ScHf2Zr (space group R3m, No. 160) by r²SCAN => energy above hull 74 meV/atom, cohesive energy 5.55 eV/atom, states at Fermi level 1.31 per eV per atom, unenhanced Sommerfeld coefficient 12.40 mJ/(mol K²), density 8.85 g/cm³, formation energy with spin-orbit coupling 0.055 eV/atom
double perovskite La2MnTiO6 by r2SCAN+U => isochoric heat capacity (50 K) 36 J/(mol K), isochoric heat capacity (100 K) 92 J/(mol K), isochoric heat capacity (200 K) 169 J/(mol K), isochoric heat capacity (298 K) 204 J/(mol K), isochoric heat capacity (600 K) 236 J/(mol K), isochoric heat capacity (1000 K) 244 J/(mol K)